formula & symmetry & functional & result \\
\hline
Y6PtAs2Se3 & C2/m & r²SCAN & NN Y–Pt separation 2.81 angstrom; NN Y–As separation 2.84 angstrom; NN Y–Se separation 2.92 angstrom \\
orthorhombic SrMg2Pt & Cmcm & PBEsol with spin–orbit coupling & plasma frequency ωp 3.7 eV; vF,rms 0.50 ×10⁶ m/s; N(EF) for both spins 0.52 per eV per atom; dimensionless electron–phonon coupling (EPC) strength λ 0.25; λtr 0.25; λtr-weighted median phonon energy 11 meV \\